{"formula": "YbAs", "sg": "Fm-3m", "xc": "HSEsol", "unit cell volume (8 atoms) [Å³]": 188.0}
{"formula": "Ba3CaPt2", "sg": "C2/m", "xc": "r2SCAN+rVV10", "unit cell volume (24 atoms) [Å³]": 981.6}
{"formula": "YOBr", "sg": "R-3m", "xc": "HSE06+D3", "unit cell volume (hexagonal axes) [Å³]": 379.7, "number of atoms in the cell": 18}
{"formula": "rutile MgF2", "sg": "P42/mnm", "xc": "PBEsol", "unit cell volume [Å³]": 65.36, "number of formula units Z": 2}
{"formula": "Zr3Rh5Si2", "sg": "P4/mbm", "xc": "r2SCAN", "unit cell volume [Å³]": 318.2, "number of formula units Z": 2}
{"formula": "Li4Pt3O8", "sg": "R-3m", "xc": "r2SCAN", "unit cell volume (hexagonal axes) [Å³]": 475.7, "number of formula units Z": 3}
{"formula": "ScPtNiZn", "sg": "F222", "xc": "PBEsol", "unit cell volume [Å³]": 229.2, "number of atoms in the cell": 16}
{"formula": "LaRhGa", "sg": "P4/nmm", "xc": "r2SCAN+D3(BJ)+SOC", "unit cell volume [Å³]": 132.0, "number of atoms in the cell": 6}
{"formula": "Cu2GeSe3", "sg": "P31m", "xc": "PET-OMat-S (machine-learned potential)", "unit cell volume [Å³]": 270.8, "number of formula units Z": 2, "volume per atom [Å³]": 22.57}
{"formula": "InSbSe2", "sg": "R-3m", "xc": "r2SCAN+rVV10", "unit cell volume (hexagonal axes) [Å³]": 319.8, "number of formula units Z": 3}
{"formula": "InBr3", "sg": "C2/m", "xc": "revPBE", "remark": "it relaxed far from the starting structure", "unit cell volume (16 atoms) [Å³]": 750.9, "volume per atom [Å³]": 46.93}
{"formula": "TlCu2VS4", "sg": "I-4", "xc": "r2SCAN", "unit cell volume (Z = 2) [Å³]": 427.5}
{"formula": "Na12Au2CuAgO8", "sg": "Amm2", "xc": "MACE-MPA-0 (machine-learned potential)", "unit cell volume [Å³]": 876.8, "number of formula units Z": 2, "volume per atom [Å³]": 18.27}
{"formula": "NbNO2F6", "sg": "C2/m", "xc": "rev-vdW-DF2", "unit cell volume (20 atoms) [Å³]": 275.9}
{"formula": "Al3PN2", "sg": "P3m1", "xc": "PET-OMAD-S (machine-learned potential)", "unit cell volume [Å³]": 79.41, "number of formula units Z": 1}
{"formula": "Sn4Hg2S3Te3", "sg": "Pm", "xc": "PET-MAD-S 1.6 (machine-learned potential)", "unit cell volume [Å³]": 361.4, "number of atoms in the cell": 12}
{"formula": "FeCo2Si2", "sg": "I4/mmm", "xc": "PBE", "unit cell volume [Å³]": 126.4, "number of atoms in the cell": 10}
{"formula": "In2Ga3As5", "sg": "C2", "xc": "PBEsol", "unit cell volume (20 atoms) [Å³]": 494.9}
{"formula": "Cd2SeTe", "sg": "P3m1", "xc": "r2SCAN", "unit cell volume [Å³]": 128.1, "number of formula units Z": 1}
{"formula": "Pd2In7Sn3", "sg": "P3m1", "xc": "PBEsol", "unit cell volume (12 atoms) [Å³]": 297.5}
{"formula": "OsSbS", "sg": "P21", "xc": "r2SCAN+rVV10", "unit cell volume [Å³]": 222.4, "number of atoms in the cell": 12}
{"formula": "RbCsMg2F6", "sg": "P4/mmm", "xc": "PBEsol", "unit cell volume (10 atoms) [Å³]": 139.4}
{"formula": "MnFeRhGe", "sg": "F-43m", "xc": "PBEsol", "unit cell volume [Å³]": 197.1, "number of atoms in the cell": 16}
{"formula": "Zr8Co3Cu", "sg": "C222", "xc": "EAM (force field)", "unit cell volume (Z = 2) [Å³]": 435.4}